Calculated properties

r2SCAN run on LaY₁₅O₂₄ (#5) finished: electron effective mass = 0.61 m0
r2SCAN run on Li₃ErY₂Se₆ (#12) finished: electron effective mass = 0.46 m0
GAM run on LaInWO6 (P312) finished: electron effective mass = 0.94 m0
PBEsol run on Cd2As2O7 (C2/c) finished: electron effective mass = 0.28 m0
r2SCAN+rVV10 run on C₉H₁₆ClNO₅ (#2) finished: electron effective mass = 2.90 m0
r2SCAN run on SrCu₂SiSe₄ (#23) finished: electron effective mass = 0.40 m0
r2SCAN+rVV10 run on Ba₃Mg₂Bi₄ (#12) finished: electron effective mass = 0.71 m0
r2SCAN+U run on NiAu₂F₈ (#14) finished: electron effective mass = 2.10 m0
r2SCAN+rVV10 run on C₁₆H₈O₈Th (#15) finished: electron effective mass = 1.50 m0
r2SCAN run on CsNa₂BiBr₆ (#146) (remark: doubtful) finished: electron effective mass = 1.16 m0
r2SCAN run on Ag₂NbO₂(PO₄) (#12) finished: electron effective mass = 0.71 m0
r2SCAN+rVV10 run on Rb₂Ge₂Se₅ (#15) finished: electron effective mass = 0.45 m0
r2SCAN+rVV10 run on Rb₂UPu₂Se₆ (#12) finished: electron effective mass = 7.60 m0
r2SCAN run on beta-Li3TaO4 (C2/c) finished: electron effective mass = 2.40 m0
r2SCAN run on BaMnP₂S₈ (#147) finished: electron effective mass = 2.20 m0
r2SCAN+rVV10 run on Cs₂GdScSe₄ (#164) finished: electron effective mass = 0.70 m0
r2SCAN+rVV10 run on Pb₂InUS₆ (#146) finished: electron effective mass = 2.60 m0
r2SCAN run on K₂PO₃F (#62) finished: electron effective mass = 0.54 m0
AM05 run on SrCaGe₂O₆ (#123), 1 + 1 superlattice finished: electron effective mass = 0.17 m0
r2SCAN+rVV10 run on Rb₂YPuSe₄ (#10) finished: electron effective mass = 10.00 m0
r2SCAN+U run on Ca₂V(PO₄)(P₂O₇) (#14) finished: electron effective mass = 47.00 m0
r2SCAN run on Ca10V6O25 (P-3) finished: electron effective mass = 8.00 m0
r2SCAN+SOC run on K2SeI4 (I4/mmm) finished: electron effective mass = 0.49 m0
r2SCAN run on Cs2AuCl (Cmcm) finished: electron effective mass = 0.76 m0